Computed values

r²SCAN run on Ga5C4 [P-1, triclinic] finished: heat of formation = 0.04 eV atom⁻¹
r²SCAN run on KTlRe2O8 [Pmn21, orthorhombic] finished: shear modulus = 9 GPa, elastic modulus (E) = 24 GPa
r²SCAN run on Sc3SiN2 [P63/mmc, hexagonal] finished: free-carrier plasma frequency = 3.58 eV, √⟨v_F²⟩ = 6.12 ×10⁵ m/s, product of resistivity and mean free path = 24.5 ×10⁻¹⁶ Ω m², minimum plasma frequency = 1.56 eV, plasma frequency along the direction where it is highest = 4.24 eV, ρλ along the most favorable axis = 17.7 ×10⁻¹⁶ Ω m²
r²SCAN run on Y2PtIn3 [Pmm2, orthorhombic] finished: spectral reflectance R(λ) at 450 nm = 50 %, spectral reflectance R(λ) at 550 nm = 53 %, spectral reflectance R(λ) at 633 nm = 58 %, spectral reflectance R(λ) at 650 nm = 57 %
r2SCAN+SOC run on Pt2Pd7 [P-31m], neutral Pd vacancy (next to 10 Pd and 2 Pt), 27-atom cell, Pd-rich (remark: doubtful: it includes the strain energy of another functional's geometry) finished: formation energy = 1.22 eV
r2SCAN+rVV10 run on Ba2TiSe4 [Pnma] finished: hull distance = 10 meV/atom, energy of cohesion = 4.84 eV atom⁻¹, density = 4.96 g cm⁻³
r²SCAN run on Li3In(AsO4)2 [C2/m] finished: volume = 11.0 Å³ per atom
r2SCAN+rVV10 run on AlSnSbTe [R3m, rhombohedral] finished: volume = 33.7 Å³ per atom